Simulation summary

Formula  Symmetry  Functional  Remark  Result
Ba2AgZn5  Cmcm  r²SCAN  -  cell volume 767.7 Å³; number of formula units Z 4
CuPtAl2  Pmmm  PBEsol  -  cell volume V (4 atoms) 54.64 Å³
NiCdInZn  P4mm  MACE-MPA-0 (machine-learned potential)  -  unit cell volume (4 atoms) 69.23 Å³
CsKLiBi  R3m  HSE06  doubtful: two programs disagree under PBEsol  unit cell volume (hexagonal axes, Z = 3) 530.8 Å³
InSb  -  GAM  -  unit cell volume (Z = 4) 308.3 Å³; volume per atom 38.54 Å³
Li4Cr3Ti3Nb2O16  Cm  r²SCAN+U  -  unit-cell volume 585.2 Å³; number of atoms in the cell 56; volume per atom 10.45 Å³
Cd3Se2Te  I-4m2  HSE06  -  cell volume 372.2 Å³; number of formula units Z 2
Sr3Cu2O4  C2/m  r²SCAN  -  cell volume 561.6 Å³; number of atoms in the cell 36; volume per atom 15.60 Å³
KNaSe6At2  R3  PBEsol  -  unit cell volume (hexagonal axes) 1154 Å³; number of formula units Z 3
Sr2Y4Au4ZnAgIn6  Imm2  PBEsol  -  conventional cell volume 826.5 Å³; number of formula units Z 2
MgCoF4  Cmmm  PBE+U  -  volume of the unit cell 143.2 Å³; number of formula units Z 2
ScZrAu2Zn2  P-3m1  r²SCAN  -  cell volume V (Z = 1) 106.3 Å³; volume per atom 17.72 Å³
Rb3NaBe2F8  P-3m1  r²SCAN  -  volume of the conventional unit cell (14 atoms) 211.3 Å³; volume per atom 15.09 Å³
In2GaSiS3  P-3m1  HSE06+D3  -  unit cell volume (14 atoms) 325.4 Å³
ZrS2  P4_2/nmc  GFN1-xTB (tight binding)  -  cell volume 125.8 Å³; number of atoms in the cell 6
MgCoNi2C  P4/mmm  r²SCAN  -  unit-cell volume (5 atoms) 53.37 Å³; volume per atom 10.67 Å³
Ti3Co3BeB2  P-62m  PBEsol  -  unit cell volume 92.16 Å³; number of atoms in the cell 9; volume per atom 10.24 Å³
Ti3V3Ir2  R32  HISS  -  cell volume (hexagonal axes, Z = 3) 341.4 Å³
Sr2SnBi4  I4/mmm  r²SCAN+rVV10  -  unit cell volume (14 atoms) 474.2 Å³; volume per atom 33.87 Å³
Ga4TeSe2S  Cm  PET-OMat-S (machine-learned potential)  -  unit cell volume (16 atoms) 407.4 Å³
MnBe3  Cmmm  PBE  -  volume of the unit cell 71.44 Å³; number of atoms in the cell 8
Al2TeSBr2  P-1  r²SCAN+D3(BJ)  -  volume of the conventional unit cell (12 atoms) 357.3 Å³; volume per atom 29.78 Å³
GaAlP2  P3m1  PBE+D2  -  unit-cell volume (4 atoms) 80.10 Å³
MgSc2In3  P2/m  HISS  -  cell volume 133.3 Å³; number of atoms in the cell 6
SrSnP  P4/nmm  MACE-MPA-0 (machine-learned potential)  -  conventional cell volume 173.2 Å³; number of formula units Z 2
TaWMo2Ge4Si4  Imm2  PBE  -  cell volume (24 atoms) 354.8 Å³; volume per atom 14.78 Å³
NbTe4  P4/ncc  r²SCAN+rVV10  -  volume of the conventional unit cell (Z = 12) 1780 Å³
NiSi  Pmmn  r²SCAN  -  unit cell volume 45.33 Å³; number of formula units Z 2; volume per atom 11.33 Å³
SrPdAg4  F-43m  BLYP  -  volume of the unit cell (Z = 4) 538.3 Å³; volume per atom 22.43 Å³
ScBr2Cl  C2/m  r²SCAN+D4  -  unit cell volume 461.6 Å³; number of atoms in the cell 16
W2Ni3Co3  Amm2  LDA  -  unit cell volume (16 atoms) 176.7 Å³; volume per atom 11.04 Å³
Rb2CO3  P6_3/mcm  PBEsol  -  volume of the unit cell (Z = 2) 203.4 Å³